Calculated properties

LiZn₁₀GaGe₈Se₁₆S₁₂ in #5 was studied in r2SCAN+rVV10, where its conventional cell volume equals 2223 Å³ and its number of formula units Z equals 2. TaSi₅CGe₅ in #156 was studied in PET-OMat-S (machine-learned potential), where its conventional cell volume (12 atoms) equals 240.9 Å³. Within PBE, HfReC2 in P63/mmc is found to have a conventional cell volume (Z = 2) of 89.28 Å³. Within r2SCAN, Sn₂SeS₃ in #166 is found to have a conventional cell volume (hexagonal axes) of 884.3 Å³ and a number of formula units Z of 6. Within HSE06, Nb₅Ag₃ in #35 is found to have a conventional cell volume of 282.2 Å³ and a number of formula units Z of 2. hexagonal strontium nickelate was studied in r2SCAN+U+rVV10, where its conventional cell volume equals 116.9 Å³ and its number of atoms in the cell equals 10. B1 zinc oxide was studied in AM05, where its conventional cell volume (Z = 4) equals 76.35 Å³ and its volume per atom equals 9.544 Å³. Within PET-OMAD-S (machine-learned potential), alpha-quartz SiO2 in P3221 is found to have a conventional cell volume of 116.0 Å³, a number of atoms in the cell of 9 and a volume per atom of 12.89 Å³. Within HSE06, Co2Pt8ZnCd in I4/mmm is found to have a conventional cell volume of 359.0 Å³, a number of formula units Z of 2 and a volume per atom of 14.96 Å³. VCr3N in P4/mmm was studied in r2SCAN, where its conventional cell volume equals 57.40 Å³, its number of atoms in the cell equals 5 and its volume per atom equals 11.48 Å³. Within r2SCAN, SrCa3 in C2/m is found to have a conventional cell volume of 370.6 Å³ and a number of formula units Z of 2. vanadium disilicide in #225 was studied in SevenNet-l3i5 (machine-learned potential), where its conventional cell volume equals 183.1 Å³ and its number of atoms in the cell equals 12. Nb2TiAlC2 in P63mc was studied in rev-vdW-DF2, where its conventional cell volume (Z = 2) equals 158.5 Å³. β-indium sulfide was studied in LDA, where its conventional cell volume equals 1844 Å³ and its number of atoms in the cell equals 80. copper selenophosphate in #121 was studied in PBE0, where its conventional cell volume (16 atoms) equals 331.2 Å³. Within PET-OMAD-S (machine-learned potential), rock-salt CsH in Fm-3m is found to have a conventional cell volume (Z = 4) of 244.5 Å³.